Computed values

YNiAl (P6̄2m, #189) by vdW-DF2 -> volume of the conventional unit cell 172.5 Å³, number of formula units Z 3, volume per atom 19.17 Å³
ordered In₀.₅Ga₀.₅P (P3m1, #156) by PET-OMAD-S (machine-learned potential) -> cell volume (4 atoms) 90.98 Å³, volume per atom 22.75 Å³
ZrMoS₄ (P6̄m2, #187) by vdW-DF -> volume of the conventional unit cell (6 atoms) 131.2 Å³
Rb₂CaPbBr₆ (Fm3̄m, #225) by r2SCAN -> unit cell volume (Z = 4) 1569 Å³, volume per atom 39.22 Å³